Calculated properties

Bi2(SeO3)3 [P2_1/c], native Bi interstitial (Bi_i) | r2SCAN with HSE06 band edges (remark: further charges may be stable) | (+3/+1) transition level above the valence band 2.59 eV | (+3/+1) transition level below the conduction band 2.19 eV | (+1/−1) transition level above the valence band 2.73 eV | (+1/−1) transition level below the conduction band 2.05 eV | (−1/−2) double acceptor level above the valence band 3.67 eV | (−1/−2) double acceptor level below the conduction band 1.11 eV
amorphous Ga2O3, Ga vacancy, mean over sites | r²SCAN (remark: the same calculation in HSE06 failed its lab check; a learned potential made the glass) | (−1/−2) double acceptor level above the valence band 1.32 eV | (−2/−3) triple acceptor level above the valence band 1.19 eV | (−1/−3) transition level above the valence band 1.26 eV
BeCN2 [I-4m2], Al on Be's site | HSE | (+1/−1) transition level above the valence band 3.08 eV | (+1/−1) transition level below the conduction band 1.93 eV
Cu2CdSiSe4 [Pmn2_1], Cd on the Cu site (Cd_Cu) | HSE (remark: further charges may be stable) | (+1/0) donor level above the valence band 1.55 eV | donor ionization energy (+1/0) 0.02 eV
CuAlTe2 [I-42d], Te vacancy | r2SCAN+rVV10 with HSE06 band edges (remark: further charges may be stable) | (+2/0) transition level above the valence band 0.08 eV | (+2/0) transition level below the conduction band 2.18 eV | acceptor ionization energy (0/−1) 1.06 eV | (0/−1) acceptor level below the conduction band 1.20 eV | (−1/−2) double acceptor level above the valence band 1.30 eV | (−1/−2) double acceptor level below the conduction band 0.97 eV
mercury zinc telluride (HgZnTe2) [P-4m2], H interstitial (H_i) | DD-RSH-CAM | (+1/−1) transition level above the valence band 1.10 eV | (+1/−1) transition level below the conduction band 0.16 eV
MgZn3O4 [Pmn21], Al on Zn's site, site 2a at 0 0.83 0.5 | HSE | (+1/0) donor level above the valence band 3.15 eV | donor ionization energy (+1/0) 0.06 eV
m-HfO2, C-Sr pair (C_O–Sr_Hf) | r²SCAN (remark: C_O–Sr_Hf(+4) may not be converged) | (+4/+2) transition level above the valence band 1.56 eV
Si, In-N pair (In_Si–N_Si) | HSE (remark: at or just beyond a band edge in HSE06) | acceptor ionization energy (0/−1) 1.24 eV | (0/−1) acceptor level below the conduction band -0.10 eV
a-La2Si2O7, Ba incorporated on the La site (Ba_La), mean over sites | HSE (remark: this method failed its lab check; a learned potential made the glass) | acceptor ionization energy (0/−1) 1.12 eV | (0/−1) acceptor level below the conduction band 4.72 eV
high-temperature La2WO6, O monovacancy (V_O), site 2a at 0 0.01 0.54 | r2SCAN with HSE06 band edges (remark: further charges may be stable) | (+2/+1) double donor level above the valence band 3.25 eV | (+2/+1) double donor level below the conduction band 1.09 eV
M-YTaO4 [C2/c], interstitial H | HSE | (+1/−1) transition level above the valence band 4.15 eV | (+1/−1) transition level below the conduction band 1.56 eV